{"formula": "Sr9Te2Se", "sg": "C2/m, no. 12", "xc": "MACE-MPA-0 (machine-learned potential)", "unit-cell volume [Å³]": 1137, "number of atoms in the cell": 24}
{"formula": "L10 NiFe", "sg": "P4/mmm", "xc": "SCAN+rVV10", "unit cell volume [Å³]": 21.74, "number of formula units Z": 1}
{"formula": "BiTe", "sg": "R-3m, no. 166", "xc": "GFN1-xTB (tight binding)", "remark": "doubtful: it relaxed to a cell whose proportions differ from the given one's by over 8%", "unit-cell volume (hexagonal axes, Z = 3) [Å³]": 173.7, "volume per atom [Å³]": 28.95}
{"formula": "HgCl2", "sg": "Fm-3m", "xc": "r2SCAN+D3(BJ)", "cell volume (Z = 4) [Å³]": 285.5}
{"formula": "SnAl2HfO6", "sg": "P4/mmm", "xc": "PET-OMAD-S (machine-learned potential)", "unit-cell volume (10 atoms) [Å³]": 99.76}
{"formula": "Mg2Cd3SeTe4", "sg": "R3m, no. 160", "xc": "r2SCAN", "volume of the conventional unit cell (hexagonal axes) [Å³]": 996.7, "number of formula units Z": 3}
{"formula": "LiMgInO3", "sg": "Imm2, no. 44", "xc": "r2SCAN", "unit cell volume [Å³]": 122.7, "number of atoms in the cell": 12}
{"formula": "Pb2SnCl6", "sg": "R-3m, no. 166", "xc": "rVV10", "cell volume (hexagonal axes, 27 atoms) [Å³]": 819.0, "volume per atom [Å³]": 30.33}
{"formula": "PNbO4", "sg": "Cmmm, no. 65", "xc": "PBE", "unit cell volume (12 atoms) [Å³]": 117.8}
{"formula": "SrMgIn", "sg": "C2/m", "xc": "r2SCAN", "cell volume V (Z = 4) [Å³]": 370.8, "volume per atom [Å³]": 30.90}
{"formula": "Pb4TeSe3", "sg": "Pm-3m", "xc": "PBE", "cell volume [Å³]": 254.8, "number of formula units Z": 1}
{"formula": "LaPd2Si2", "sg": "C2/c, no. 15", "xc": "r2SCAN", "cell volume V (20 atoms) [Å³]": 385.6}